Calculated properties

Crystal & Space group & Functional & Result \\
\hline
LaSi2TaO8 & I-4m2 & MACE-MPA-0 (machine-learned potential) & unit cell volume 290.4 Å³; number of atoms in the cell 24; volume per atom 12.10 Å³ \\
C$_{2}$HfN$_{2}$Zr$_{3}$ & No. 65 & optB88-vdW & conventional cell volume 198.5 Å³; number of formula units Z 2 \\
Cl$_{12}$CsPt$_{2}$Rb$_{3}$ & No. 115 & GGA-PBE & volume of the conventional unit cell 551.4 Å³; number of formula units Z 1 \\
CuGeInO$_{6}$Sn & No. 146 & MACE-MPA-0 (machine-learned potential) & unit cell volume (hexagonal axes, 30 atoms) 357.0 Å³ \\
LaSiZn & No. 109 & GGA-PBEsol & unit cell volume 259.9 Å³; number of atoms in the cell 12 \\
In2PAs & P21/m & GGA-PBEsol & unit cell volume 216.3 Å³; number of formula units Z 2 \\
zinc-blende ZnO & - & DFT-LDA & cell volume 92.02 Å³; number of atoms in the cell 8 \\
CrB-type ScSi & Cmcm & PET-MAD (a learned potential that was trained on r²SCAN), at its own relaxed structure and not DFT's & unit cell volume 144.2 Å³; number of formula units Z 4 \\
chalcopyrite silver aluminum selenide & No. 122 & HSE & unit cell volume (16 atoms) 396.8 Å³ \\
CdHg3Zn2O6 & P3m1 & r²SCAN & cell volume 183.5 Å³; number of atoms in the cell 12; volume per atom 15.29 Å³ \\
Li$_{3}$SbO$_{4}$ (lithium orthoantimonate) & No. 139 & HSE & conventional cell volume (Z = 2) 146.7 Å³ \\
LiScTe$_{2}$ & No. 160 & GGA-PBEsol & unit cell volume (hexagonal axes, Z = 3) 388.6 Å³ \\